We ran r2SCAN+rVV10, harmonic, at constant volume on Y3C2 [P-3m1] and found that its C_V(298 K) from r2SCAN harmonic phonons is 107.0 J/(mol K).
We ran r2SCAN, harmonic, at constant volume on Ti2W2AlC3 [P63/mmc] and found that its C_V(298 K) from r2SCAN harmonic phonons is 146.4 J/(mol K).
We ran r2SCAN, harmonic, at constant volume on ZrTa2N [P4/nmm] and found that its C_V(298 K) from r2SCAN harmonic phonons is 87.2 J/(mol K).
We ran r2SCAN, harmonic, at constant volume on CsTa28Nb16Bi8 [P4/mmm] (element: Cs) and found that its C_V(298 K) from r2SCAN harmonic phonons is 1277 J/(mol K).
We ran r2SCAN, harmonic, at constant volume on Ba3Pt8Tl [R3m] (element: Tl) and found that its C_V(298 K) from r2SCAN harmonic phonons is 293 J/(mol K).
We ran r2SCAN, harmonic, at constant volume on Nb4N5 [I4/m] and found that its C_V(298 K) from r2SCAN harmonic phonons is 167.4 J/(mol K).
When YSnSi [Cmcm] (element: Sn) is calculated with r2SCAN, harmonic, at constant volume, the C_V(298 K) from r2SCAN harmonic phonons is 70.2 J/(mol K).
When Y16SiC7S8 [P-1] is calculated with r2SCAN, harmonic, at constant volume, the C_V(298 K) from r2SCAN harmonic phonons is 704 J/(mol K).
We ran r2SCAN, harmonic, at constant volume on Li2AgGa2 [R-3m] and found that its C_V(298 K) from r2SCAN harmonic phonons is 113.5 J/(mol K).
When MnPdAs [P-62m] is calculated with r2SCAN, harmonic, at constant volume, the C_V(298 K) from r2SCAN harmonic phonons is 72.0 J/(mol K).
Measurements on MgSe (rock salt, Fm-3m) find a heat capacity of 47.98 J/(mol K) (298 K). We ran r2SCAN, harmonic, at constant volume on MgSe [P-43m] and found that its C_V(298 K) from r2SCAN harmonic phonons is 45.8 J/(mol K).
We ran r2SCAN, harmonic, at constant volume on ordered In0.5Al0.5Sb [P-4m2] and found that its C_V(298 K) from r2SCAN harmonic phonons is 47.0 J/(mol K).
When NbSi [Cmcm] is calculated with r2SCAN, harmonic, at constant volume, the C_V(298 K) from r2SCAN harmonic phonons is 42.8 J/(mol K).
We ran r2SCAN+rVV10, harmonic, at constant volume on BS [P-3m1] and found that its C_V(298 K) from r2SCAN harmonic phonons is 31.4 J/(mol K).
We ran r2SCAN, harmonic, at constant volume on Ga2AlN3 [Imm2] and found that its C_V(298 K) from r2SCAN harmonic phonons is 99.6 J/(mol K).
We ran r2SCAN, harmonic, at constant volume on BaAgHg [P-6m2] and found that its C_V(298 K) from r2SCAN harmonic phonons is 74.1 J/(mol K).
When Tl2Ti2O5 [C2/m] is calculated with r2SCAN, harmonic, at constant volume, the C_V(298 K) from r2SCAN harmonic phonons is 180.9 J/(mol K).
When PdAs2 [Pnnm] is calculated with r2SCAN, harmonic, at constant volume, the C_V(298 K) from r2SCAN harmonic phonons is 69.9 J/(mol K).
We ran r2SCAN, harmonic, at constant volume on ScAlTiO5 [Pnma] and found that its C_V(298 K) from r2SCAN harmonic phonons is 142.4 J/(mol K).
We ran r2SCAN, harmonic, at constant volume on La12ThAl3N6 [P4/mmm] and found that its C_V(298 K) from r2SCAN harmonic phonons is 515 J/(mol K).
We ran r2SCAN, harmonic, at constant volume on CaZnF4 [I41/a] and found that its C_V(298 K) from r2SCAN harmonic phonons is 129.0 J/(mol K).
We ran r2SCAN, harmonic, at constant volume on MgZr3C2 [P63/mmc] (element: Zr) and found that its C_V(298 K) from r2SCAN harmonic phonons is 121.8 J/(mol K).
We ran r2SCAN+rVV10, harmonic, at constant volume on Cs2HfS3 [Cmcm] and found that its C_V(298 K) from r2SCAN harmonic phonons is 140.4 J/(mol K).
We ran r2SCAN+rVV10, harmonic, at constant volume on chalcopyrite AgGaSe2 [I-42d] and found that its C_V(298 K) from r2SCAN harmonic phonons is 95.2 J/(mol K).